First-principles data

compound & symmetry & method & remark & result \\
\hline
magnesium gallium aluminum sulfide (MgGaAlS$_{4}$) & I$\bar{4}$, tetragonal & DFT (r2SCAN) & - & magnetic moment 0.00 μB/formula unit \\
CsBaLaTe7 & Cmcm & rev-vdW-DF2 & - & total spin moment per formula unit 0.00 μB \\
rubidium palladium hydride (Rb$_{3}$PdH$_{3}$) & P4/mbm, tetragonal & hybrid DFT (HSE06) & - & magnetic moment 0.00 μB/formula unit \\
barium lutetium vanadium oxide (Ba$_{2}$LuVO$_{6}$) & Fm$\bar{3}$m, cubic & PBE+U & - & total magnetic moment 0.00 μB per formula unit \\
bismuth zinc oxide (Bi$_{2}$ZnO$_{4}$) & C2/m, monoclinic & r²SCAN+rVV10 & - & total spin moment per formula unit 0.00 μB \\
VMo & Cmmm & DFT (r2SCAN) & - & net magnetic moment 0.00 μB per formula unit \\
HfTi2C2 & R-3m & DFT-PBEsol & - & net magnetic moment 0.00 μB/formula unit \\
sodium neodymium sulfide (NaNdS$_{2}$) & R$\bar{3}$m, rhombohedral & r²SCAN+rVV10 & 4f moments left out & total magnetic moment per formula unit 0.00 μB \\
intermetallic TiCo$_{4}$Pt & F$\bar{4}$3m, cubic & OFR2 & doubtful & net magnetic moment 5.57 μB per formula unit \\
Zr$_{5}$CAs$_{3}$ & P6$_{3}$/mcm, hexagonal & DFT (r2SCAN) & - & net moment 0.00 μB/formula unit \\
iron nitride (Fe$_{8}$N) & Fm$\bar{3}$m, cubic & DFT (r2SCAN) & - & magnetic moment per formula unit 21.45 μB \\
Re2S3Te & P3m1 & DFT-PBE & - & net moment 0.43 μB/formula unit \\
Ba3ZrSb2O9 & P3m1 & DFT (r2SCAN) & - & magnetic moment per formula unit 0.00 μB \\
potassium indium bromide (K$_{2}$InBr$_{3}$) & Immm, orthorhombic & vdW-DF-cx & - & total magnetic moment per formula unit 0.00 μB \\
Ba2CaSeO6 & Fm-3m & DFT-PBE & - & total magnetic moment 0.00 μB per formula unit \\
KBaLaTi$_{2}$ReO$_{9}$ & P3m1, trigonal & r²SCAN+U & - & net magnetic moment 0.00 μB/formula unit \\
In$_{2}$HfGeTe$_{6}$ & P3, trigonal & DFT (r2SCAN) & - & magnetic moment 0.00 μB per formula unit \\
magnesium beryllium fluoride (MgBe$_{2}$F$_{6}$) & C2, monoclinic & DFT (r2SCAN) & - & net moment 0.00 μB/formula unit \\
lead titanium oxide (PbTi$_{15}$O$_{32}$) & P$\bar{4}$m2, tetragonal & DFT (r2SCAN) & - & net magnetisation per formula unit 0.00 μ_B \\
RbAsH$_{2}$ & Amm2, orthorhombic & DFT (r2SCAN) & - & total magnetic moment per formula unit 0.00 μB \\
Sr3ZrTiRuO9 & P3m1 & DFT-PBEsol & another spin order may be lower & total spin moment 2.00 μB/formula unit \\
CrMoSi3C5 & R3m & vdW-DF2 & another spin order may be lower & net magnetic moment 2.02 μB per formula unit \\
SiSe & Cmcm & r²SCAN+rVV10 & - & net magnetic moment 0.00 μB/formula unit \\
intermetallic CaAu & Cmcm, orthorhombic & DFT (r2SCAN) & - & total magnetic moment 0.00 μB/formula unit \\